Computed values

ZnB2SiO6 (R-3) was studied in r2SCAN, where its unit cell volume (hexagonal axes) equals 247.2 Å³, its number of formula units Z equals 3 and its volume per atom equals 8.241 Å³.

Ti2WAl5 (No. 25) was studied in EAM (force field), where its unit cell volume equals 137.3 Å³, its number of formula units Z equals 1 and its volume per atom equals 17.17 Å³.

SnSi2 (No. 119) was studied in PBEsol, where its unit cell volume equals 293.1 Å³, its number of formula units Z equals 4 and its volume per atom equals 24.42 Å³.

TaMo (Pm-3m) was studied in PET-OMat-S (machine-learned potential), where its unit cell volume equals 33.69 Å³ and its number of atoms in the cell equals 2.

Within r2SCAN, ZrAg4 (No. 62) is found to have a unit cell volume of 360.0 Å³ and a number of formula units Z of 4.

Within SOGGA, InGa6As6Sb (No. 160) is found to have a unit cell volume (hexagonal axes) of 1009 Å³ and a number of atoms in the cell of 42.

tetragonal SiS2 (I-42d) was studied in SCAN+rVV10, where its unit cell volume (12 atoms) equals 259.7 Å³ and its volume per atom equals 21.64 Å³.

Within r2SCAN+SOC, AlB2N2P (No. 156) is found to have a unit cell volume of 57.37 Å³ and a number of formula units Z of 1.

BiSc6InN8 (No. 12) was studied in PBEsol, where its unit cell volume (32 atoms) equals 384.6 Å³.

Within MS-PBEl, MgB4 (No. 62) is found to have a unit cell volume of 179.8 Å³ and a number of atoms in the cell of 20.

Au2SnInSb (No. 156) was studied in rVV10, where its unit cell volume equals 131.3 Å³ and its number of formula units Z equals 1.

Within MEAM (force field), Pd4Ni (No. 139) is found to have a unit cell volume (10 atoms) of 140.7 Å³.

rock-salt ZrC (No. 225) was studied in PBE, where its unit cell volume (Z = 4) equals 104.4 Å³.

Within r2SCAN+rVV10, CsRbTe (F-43m) is found to have a unit cell volume (12 atoms) of 655.8 Å³.

Ta2WAl3 (No. 166) was studied in HSE06, where its unit cell volume (hexagonal axes, 18 atoms) equals 287.1 Å³ and its volume per atom equals 15.95 Å³.

Y3Ru2Ni (No. 123) was studied in HSE06, where its unit cell volume (6 atoms) equals 116.1 Å³.

Within PET-MAD-S 1.6 (machine-learned potential), Sc4SSe5 (C2/m) is found to have a unit cell volume (20 atoms) of 474.5 Å³.

Within PBE, HfMoCN (No. 156) is found to have a unit cell volume (4 atoms) of 45.00 Å³.

Within r2SCAN, TlSbBr6 (No. 12) is found to have a unit cell volume (Z = 2) of 608.2 Å³.

Within r2SCAN, IrCuSi2 (No. 4) is found to have a unit cell volume (Z = 2) of 106.3 Å³.

Within r2SCAN+rVV10, Sr3As4O12Cl2 (No. 147) is found to have a unit cell volume (21 atoms) of 321.1 Å³.

FeAlBP3O12 (P-3) was studied in PBE0, where its unit cell volume (36 atoms) equals 405.4 Å³.

HgZnSe2 (P-3m1) was studied in rev-vdW-DF2, where its unit cell volume equals 209.3 Å³ and its number of formula units Z equals 2.

RbKNaSb (No. 187) was studied in LDA, where its unit cell volume (Z = 2) equals 292.1 Å³.